DFT results

Crystal	Space group	Theory	Result
ordered Ga0.25Al0.75As	P-4m2	LDA	conventional cell volume 179.0 Å³; number of atoms in the cell 8
La-Ag-Al-Sn compound La4AgAlSn2	C2/m	PBEsol	cell volume (Z = 2) 432.0 Å³; volume per atom 27.00 Å³
In3AlAs2P2	Cmm2	HISS+SOC	volume of the conventional unit cell (16 atoms) 401.4 Å³
Ge1 Pt1 Se1	Pca21	r²SCAN	unit cell volume (12 atoms) 222.8 Å³; volume per atom 18.57 Å³
Ti-Ni-Al compound TiNiAl6	C2	r²SCAN	unit cell volume (Z = 6) 708.1 Å³
CaB2O3F2	P31m	SevenNet-0 (machine-learned potential)	unit-cell volume 78.23 Å³; number of atoms in the cell 8
Ba2LaTaO6 (barium lanthanum tantalum oxide)	C2/m	optB88-vdW	conventional cell volume 328.6 Å³; number of atoms in the cell 20; volume per atom 16.43 Å³
AgPbAuS2 (silver lead gold sulfide)	C2/c	r²SCAN+rVV10	volume of the unit cell (Z = 4) 471.0 Å³; volume per atom 23.55 Å³
Br7 Mo3 Se1	P3m1	r²SCAN+U+rVV10	volume of the conventional unit cell (Z = 1) 309.1 Å³; volume per atom 28.10 Å³
Ir-Ni-Cu compound Ir5NiCu4	P3m1	PBEsol	unit cell volume (10 atoms) 129.2 Å³; volume per atom 12.92 Å³
Sr2Pt4ZnSn3	P-4m2	r²SCAN	volume of the unit cell (10 atoms) 224.6 Å³
LuNi2Si2	I4/mmm	PBEsol	volume of the unit cell (Z = 2) 140.8 Å³
Ti-Co-Al-Ga compound Ti4Co2Al5Ga	I4/mmm	HSE06	cell volume V (24 atoms) 346.9 Å³
As1 Cd1 P1	I212121	r²SCAN+rVV10	cell volume 280.7 Å³; number of atoms in the cell 12
In-Sn compound In7Sn2	P-31m	r²SCAN+SOC	unit cell volume (Z = 1) 238.4 Å³; volume per atom 26.48 Å³
In2AlN3 (indium aluminum nitride)	P-3m1	PBEsol	conventional cell volume 66.59 Å³; number of atoms in the cell 6